Simulation summary

Q: What does HSEsol give for Ir2BiSbSe2 (P21, #4) (remark: doubtful: it includes the strain energy of another functional's geometry)?
A: The enthalpy of mixing ΔH_mix from the P213 end members IrBiSe and IrSbSe is 6.079 meV atom⁻¹.